Computed values

| crystal | symmetry | case | method | result |
|---|---|---|---|---|
| Ba$_3$SiO | Pnma | conduction-band electrons | HSE06 with spin–orbit coupling | max. power factor/τ (Seebeck magnitude ≥ 100 μV/K, T = 300 K) 2.8 ×10¹⁰ W/(m K² s); max. power factor/τ (Seebeck magnitude ≥ 100 μV/K, T = 600 K) 15 ×10¹⁰ W/(m K² s) |
| Ba$_8$As$_5$F | I-4 | conduction-band electrons | r2SCAN with spin–orbit coupling | peak thermoelectric power factor per relaxation time at room temperature 3.3 ×10¹⁰ W/(m K² s); peak thermoelectric power factor per relaxation time at 600 K 9.5 ×10¹⁰ W/(m K² s); peak thermoelectric power factor per relaxation time at 900 K 16 ×10¹⁰ W/(m K² s) |